crystal & space group & case & functional & remark & result \\
\hline
rocksaline MoMgN₂ & - & N vacancy defect & r2SCAN with HSE06 band edges & - & N_unpaired (q = +1) 0.00; N_unpaired (q = 0) 1; N_unpaired (q = -1) 2 \\
hexagonal Ta₆Sr₃Si₄O₂₆ & #189 & Si vacancy defect & r2SCAN with HSE06 band edges & - & N_unpaired (q = +3) 1; N_unpaired (q = +2) 0.00; N_unpaired (q = 0) 0.00; N_unpaired (q = -2) 0.00; N_unpaired (q = -3) 1 \\
InAlSb2 & P-4m2 & interstitial Al & r2SCAN+rVV10 with HSE06 band edges & further charges may be stable & N_unpaired (q = +2) 1; N_unpaired (q = +1) 0.00 \\
hexagonal Nb₂Ba₄O₉ & #176 & Cl on the O site, Wyckoff site 12i, x = 0.11, y = 0.36, z = 0.61 & r2SCAN with HSE06 band edges & - & N_unpaired (q = +1) 0.00; N_unpaired (q = 0) 1; N_unpaired (q = -1) 0.00 \\
tetragonal GaInAg₂Se₄ & #82 & Se vacancy defect & r2SCAN+rVV10 with HSE06 band edges & further charges may be stable & N_unpaired (q = +2) 0.00; N_unpaired (q = 0) 0.00; N_unpaired (q = -1) 1 \\
paracelsian-type Ga₂SrSi₂O₈ & - & Mg on the Ga site, 4e site (0.43, 0.07, 0.73) & r2SCAN with HSE06 band edges & - & N_unpaired (q = +1) 2; N_unpaired (q = 0) 1; N_unpaired (q = -1) 0.00 \\
ScF3 & Pm-3m & interstitial Sc & r2SCAN with HSE06 band edges & - & N_unpaired (q = +3) 0.00; N_unpaired (q = +2) 1; N_unpaired (q = 0) 1 \\
NaBS2 & R-3c & Be on B's site & r2SCAN with HSE06 band edges & - & N_unpaired (q = +1) 0.00; N_unpaired (q = 0) 1; N_unpaired (q = -1) 0.00 \\
palmierite-type V₂Ba₃O₈ & - & C on the O site, direct coordinates 0 0 0.33, Wyckoff symbol 6c & r2SCAN with HSE06 band edges & - & N_unpaired (q = +4) 0.00; N_unpaired (q = +3) 1; N_unpaired (q = +2) 0.00; N_unpaired (q = +1) 1; N_unpaired (q = -1) 1; N_unpaired (q = -2) 0.00 \\
orthorhombic CdYCsSe₃ & #63 & Cd on the Y site & r2SCAN+rVV10 with HSE06 band edges & - & N_unpaired (q = +1) 0.00; N_unpaired (q = 0) 1; N_unpaired (q = -1) 0.00 \\
clinoenstatite-type MgGeO₃ & - & Mg on the Ge site & r2SCAN with HSE06 band edges & - & N_unpaired (q = +2) 0.00; N_unpaired (q = +1) 1; N_unpaired (q = 0) 0.00; N_unpaired (q = -1) 1; N_unpaired (q = -2) 0.00 \\
ZnMoTeO6 & P21212 & N on O's site, site 4c at 0.24 0.18 0.21 & r2SCAN+rVV10 with HSE06 band edges & further charges may be stable & N_unpaired (q = +3) 2; N_unpaired (q = +1) 0.00; N_unpaired (q = 0) 1; N_unpaired (q = -1) 0.00 \\
orthorhombic AlNaSiO₄ & #29 & Si on the Al site, Wyckoff site 4a, x = 0.03, y = 0.94, z = 0.75 & r2SCAN with HSE06 band edges & further charges may be stable & N_unpaired (q = +1) 0.00; N_unpaired (q = 0) 1 \\
triclinic VZn₂BiO₆ & #2 & Zn vacancy defect, Wyckoff site 2i, x = 0.28, y = 0.91, z = 0.59 & r2SCAN with HSE06 band edges & further charges may be stable & N_unpaired (q = +2) 2; N_unpaired (q = -1) 1; N_unpaired (q = -2) 0.00 \\
rhombohedral Al₂C₃N₆ & #167 & Co on the Al site & r2SCAN with HSE06 band edges & - & N_unpaired (q = +1) 1; N_unpaired (q = 0) 0.00; N_unpaired (q = -1) 3 \\
orthorhombic MgSeO₃ & #62 & O vacancy defect, Wyckoff 8d, x = 0.18, y = 0.08, z = 0.36 & r2SCAN with HSE06 band edges & further charges may be stable & N_unpaired (q = +2) 0.00; N_unpaired (q = +1) 1; N_unpaired (q = 0) 0.00 \\
orthorhombic YPS & #62 & P vacancy defect & r2SCAN with HSE06 band edges & - & N_unpaired (q = +1) 0.00; N_unpaired (q = 0) 1; N_unpaired (q = -1) 0.00 \\
chalcopyrite AgAlS2 & I-42d & Si on Al's site & r2SCAN with HSE06 band edges & - & N_unpaired (q = +1) 0.00; N_unpaired (q = 0) 1; N_unpaired (q = -1) 0.00 \\
wurtzite-derived BeSiN₂ & - & Li on the Be site & r2SCAN with HSE06 band edges & further charges may be stable & N_unpaired (q = 0) 1; N_unpaired (q = -1) 0.00 \\
orthorhombic Mo₂O₁₁P₂ & #62 & O vacancy defect, direct coordinates 0.05 0.25 0.08, Wyckoff symbol 4c & r2SCAN with HSE06 band edges & further charges may be stable & N_unpaired (q = +2) 0.00; N_unpaired (q = +1) 1; N_unpaired (q = 0) 0.00 \\
Cd3ZnO4 & Pmn21 & interstitial O & r2SCAN with HSE06 band edges & - & N_unpaired (q = +1) 1; N_unpaired (q = 0) 0.00 \\
monoclinic Ga₂Cu₂Se₃S & #5 & Cu on the Ga site & r2SCAN with HSE06 band edges & further charges may be stable & N_unpaired (q = 0) 2; N_unpaired (q = -2) 0.00 \\
monoclinic NaBS₂O₈ & #13 & B vacancy defect & r2SCAN with HSE06 band edges & further charges may be stable & N_unpaired (q = +1) 2; N_unpaired (q = 0) 1; N_unpaired (q = -2) 1; N_unpaired (q = -3) 0.00 \\
tetragonal V₂ZrCaO₈ & #119 & Cr on the Zr site & r2SCAN with HSE06 band edges & - & N_unpaired (q = +1) 1; N_unpaired (q = 0) 2; N_unpaired (q = -1) 3; N_unpaired (q = -2) 4 \\